{"formula": "orthorhombic NbPt2 intermetallic", "sg": "Immm", "case": "T/K = 600", "xc": "r²SCAN", "remark": "metallic, and in good metals electrons carry most of the heat; by r2SCAN, their part is 59 W/(m K) at 300 K; the lattice part leaves out scattering by electrons, so may be too high", "lattice thermal conductivity along the a axis [W/(m·K)]": 5.8, "lattice thermal conductivity along the b axis [W/(m·K)]": 3.8, "lattice part of the thermal conductivity along c [W/(m·K)]": 3.2}
{"formula": "monoclinic Ge2ZrF8", "sg": "C2/m", "case": "-0.5% [010] uniaxial strain", "xc": "r²SCAN+rVV10", "remark": "doubtful", "hole conductivity effective mass (directional harmonic mean) [m_e]": 1.598}
{"formula": "orthorhombic magnesium rhodium silicide Mg3Rh5Si6", "sg": "Pmmn", "xc": "r²SCAN", "Rh 4d partial density of states at the Fermi level per eV per Rh atom": 0.27, "Si 3p partial density of states at the Fermi level per eV per Si atom": 0.20}
{"formula": "ZnSnO2", "sg": "C2/m", "xc": "r²SCAN", "mean atomic volume [Å3/atom]": 15.3}
{"formula": "hexagonal scandium zinc germanide ScZnGe", "sg": "P63/mmc", "xc": "r²SCAN", "resistivity ρ at 300 K [μΩ-cm]": 32.0}
{"formula": "SrCo2P4", "sg": "I4/mmm", "xc": "r²SCAN", "Sr 4d partial density of states at the Fermi level per eV per Sr atom": 0.24, "Co 3d partial density of states at the Fermi level per eV per Co atom": 0.81, "P 3p partial density of states at the Fermi level per eV per P atom": 0.22}
{"formula": "monoclinic AgMgSe2O6", "sg": "C2/m", "case": "uniaxial [100] strain of +2.4%, laterally clamped", "xc": "SevenNet-l3i5 (machine-learned potential)", "remark": "without LO-TO splitting", "ω_max(Γ) [cm-1]": 846}
{"formula": "tetragonal PdNiGa intermetallic", "sg": "P4/nmm", "case": "point defect Zn_Pd, 1-in-8 replacement", "xc": "PET-OMat-S (machine-learned potential)", "substitution energy E_sub [eV]": 0.70}
{"formula": "non-crystalline germanium-antimony-tellurium (34 at.% Ge, 19 at.% Sb and 47 at.% Te)", "xc": "r²SCAN+rVV10", "remark": "a learned potential made the glass; this method failed its lab check; its conductivities tend to be low", "thermal conductivity at 600 K from Allen-Feldman theory [W/(m·K)]": 0.160}
{"formula": "monoclinic potassium platinum chloride KPtCl6", "sg": "C2/c", "xc": "r²SCAN+rVV10", "mean atomic volume [Å3/atom]": 23.7}
{"formula": "hexagonal YCu2Ga3 intermetallic", "sg": "P6/mmm", "xc": "r²SCAN", "reflectivity (450 nm) [%]": 57, "reflectivity (550 nm) [%]": 63, "reflectivity (633 nm) [%]": 66, "reflectivity (650 nm) [%]": 65}
{"formula": "monoclinic cesium ruthenium oxide Cs4RuO4", "sg": "C2/m", "case": "(010)-oriented surface, 6.6 Å slab", "xc": "HISS", "largest on-site spin moment [μB]": 1.146}
{"formula": "CaBe2Ge2-type Ni2ThP2", "xc": "r²SCAN", "formation enthalpy [eV atom⁻¹]": -1.07}
{"formula": "Ba3Lu2O5Te", "sg": "P4/mmm", "xc": "r²SCAN", "static k value": 48.1}
{"formula": "trigonal Ga2K2Sb2O7", "sg": "P-3m1", "xc": "r²SCAN", "calculated minimum direct band gap [eV]": 3.88, "calculated band gap with SOC [eV]": 3.71}
{"formula": "Ti2Zn2Al7", "sg": "C2/m", "xc": "r²SCAN", "Re(ε) at 633 nm": 0.52, "dielectric loss factor ε″ at 633 nm wavelength": 26}
{"formula": "orthorhombic barium lead hafnium sulfide BaPb2Hf2S7", "sg": "Cmc21", "xc": "r²SCAN", "modulus of elasticity in shear [GPa]": 21, "elastic modulus (E) [GPa]": 57}
{"formula": "Rb2MnI4", "sg": "P21/m", "xc": "r²SCAN+U+rVV10", "electron effective mass along the b axis [m_e]": 17, "electron effective mass m_e* at 3° from a [m_e]": 17}
{"formula": "PtBi3", "sg": "P21/m", "xc": "r²SCAN+rVV10", "ρλ figure of merit along the worst transport axis [×10⁻¹⁶ Ω m²]": 35.5}
{"formula": "monoclinic RbGeCl3 (rubidium germanium chloride)", "sg": "P21/m", "case": "free holes", "xc": "r²SCAN with spin–orbit coupling", "absolute Seebeck coefficient S(T = 900 K) at doping level N = 1e+18 cm⁻³ [μV K⁻¹]": 789, "absolute Seebeck coefficient S(T = 900 K) at doping level N = 1e+19 cm⁻³ [μV K⁻¹]": 590, "absolute Seebeck coefficient S(T = 900 K) at doping level N = 1e+20 cm⁻³ [μV K⁻¹]": 392, "absolute Seebeck coefficient S(T = 900 K) at doping level N = 1e+21 cm⁻³ [μV K⁻¹]": 192}
{"formula": "tetragonal InPS4", "sg": "I-4", "case": "point defect Mg_In", "xc": "r²SCAN with HSE06 band edges", "unpaired-electron count n_unp at a net charge of +1": 0.00, "unpaired-electron count n_unp at a net charge of 0": 1, "unpaired-electron count n_unp at a net charge of -1": 0.00}
{"formula": "orthorhombic hafnium vanadium molybdenum nitride Hf2VMoN2", "sg": "Amm2", "xc": "PBEsol", "remark": "without LO-TO splitting", "ω_max(Γ) [cm-1]": 648}
{"formula": "monoclinic sodium lanthanum bismuth sulfide Na2LaBiS4", "sg": "P2/m", "case": "+1.5% [100] uniaxial strain", "xc": "PBEsol", "softest optical mode frequency at q = 0 (negative if unstable) [cm-1]": 54.60, "average high-frequency dielectric constant": 6.620, "orientationally averaged refractive index in the long-wavelength limit": 2.573}
{"formula": "Au6ZnAl", "sg": "I4/mmm", "xc": "r²SCAN", "remark": "metallic, and in good metals electrons carry most of the heat", "B/G ratio": 8.91, "longitudinal acoustic velocity [km s⁻¹]": 3.24, "sound velocity v_T (shear mode) [km s⁻¹]": 1.01, "mean sound velocity v_m [km s⁻¹]": 1.15, "Debye temperature [K]": 135, "minimum lattice contribution to the thermal conductivity [W/(m·K)]": 0.45}